According to r2SCAN+rVV10, ScSrF₅ [Cmcm] has a cell volume of 445.2 Å³, a number of atoms in the cell of 28 and a volume per atom of 15.90 Å³.
According to PET-OMat-S (machine-learned potential), TaTi₈ [I4/mmm] has a cell volume (18 atoms) of 313.8 Å³ and a volume per atom of 17.44 Å³.
At the SevenNet-0 (machine-learned potential) level, RbCsO₂ [Imm2] shows a cell volume of 207.2 Å³, a number of formula units Z of 2 and a volume per atom of 25.90 Å³.
According to r2SCAN, GaDy₃S₆ [Cmc2₁] has a cell volume (40 atoms) of 910.0 Å³ and a volume per atom of 22.75 Å³.
At the SevenNet-l3i5 (machine-learned potential) level, Sn₂Rb₂O₅ [P4/mmm] shows a cell volume (Z = 1) of 152.2 Å³.
At the r2SCAN level, CsKLaBiSe4 [P2/m] shows a cell volume (8 atoms) of 271.7 Å³.
According to PET-MAD-S 1.6 (machine-learned potential), Al4NPSb2 [R3m] has a cell volume (hexagonal axes, 24 atoms) of 525.5 Å³.
According to EAM (force field), AuCu₂Ag₅ [Amm2] (remark: doubtful: it relaxed to a cell whose proportions differ from the given one's by over 8%) has a cell volume (Z = 4) of 510.4 Å³ and a volume per atom of 15.95 Å³.
According to r2SCAN, Cu₆BSn₂ [Fm3̄m] has a cell volume of 491.2 Å³ and a number of atoms in the cell of 36.
At the PBE+D3(BJ) level, AlAuOSe [Pmm2] shows a cell volume (Z = 1) of 68.76 Å³.
According to SevenNet-l3i5+D3(BJ) (machine-learned potential), Pt₂HfS₂Se₄ [C2/m] has a cell volume (Z = 2) of 374.5 Å³.
According to r2SCAN+rVV10, Sn [Fm-3m] has a cell volume of 107.3 Å³ and a number of atoms in the cell of 4.
According to MACE-MPA-0+D3(BJ) (machine-learned potential), CaH4S2Br2 [C2/m] has a cell volume (Z = 2) of 348.8 Å³ and a volume per atom of 19.38 Å³.
According to HSE12+SOC, RhYC₂ [C2] has a cell volume of 105.4 Å³, a number of atoms in the cell of 8 and a volume per atom of 13.17 Å³.
According to PBEsol, Al₃Co₂Ce [P6/mmm] has a cell volume (6 atoms) of 93.27 Å³.
According to r2SCAN, Ti₂W₃Si₂C₇ [R3m] has a cell volume (hexagonal axes, 42 atoms) of 513.7 Å³.